Simulation summary

r²SCAN with HSE06 band edges run on ZnMg2P2 [P3m1], carbon on the phosphorus site, defect on 1c at 2/3, 1/3, 0.13, in the growth limit where it forms most readily finished: E_form (EF at midgap) = 1.98 eV
r²SCAN with HSE06 band edges run on Mg5SeS4 [I4/mmm], iron on the magnesium site, 2a site at x = 0, y = 0, z = 0, growth conditions giving the lowest defect formation energy finished: E_form (EF at midgap) = 0.54 eV
r²SCAN with HSE06 band edges run on Al2C3N6 [R-3c], phosphorus on the nitrogen site, at the chemical potentials of the host's decomposition phases (remark: further charges may be stable) finished: E_form (EF at midgap) = 4.39 eV
r²SCAN+rVV10 with HSE06 band edges run on Sn2O3 [R-3], missing oxygen atom, in the growth limit that most favours this defect finished: E_form (EF at midgap) = 1.49 eV
r²SCAN+rVV10 with HSE06 band edges run on Y2Te3 [R-3m], interstitial lithium atom, in the growth limit that most favours this defect finished: E_form (EF at midgap) = 0.00 eV
r²SCAN with HSE06 band edges run on MgCaGe [Pnma], boron on the germanium site, in the growth limit that most favours this defect finished: E_form (EF at midgap) = 1.60 eV
r²SCAN with HSE06 band edges run on LaTa3O9 [Pnma], F on O's site, site 4c at 0.44 0.25 0.52, in the growth that favours it most (remark: further charges may be stable) finished: E_form (EF at midgap) = -0.93 eV
r²SCAN with HSE06 band edges run on HfInCuS4 [Imma], cobalt on the hafnium site, in the growth limit that most favours this defect finished: E_form (EF at midgap) = 0.95 eV
r²SCAN with HSE06 band edges run on PtPd2MgO6 [Cmmm], interstitial magnesium, at the chemical potentials of the host's decomposition phases (remark: further charges may be stable) finished: E_form (EF at midgap) = 4.10 eV
r²SCAN with HSE06 band edges run on 2H-AlCuO2 [P6_3/mmc], missing oxygen atom, in the growth limit that most favours this defect (remark: further charges may be stable) finished: E_form (EF at midgap) = 4.34 eV
r²SCAN with HSE06 band edges run on Sn2TiO4 [P4_2/mbc], promethium on the tin site, in the growth limit that most favours this defect (remark: further charges may be stable) finished: E_form (EF at midgap) = 1.27 eV
r²SCAN with HSE06 band edges run on chalcopyrite MgSiAs2, interstitial arsenic, in the growth limit that most favours this defect finished: E_form (EF at midgap) = 2.58 eV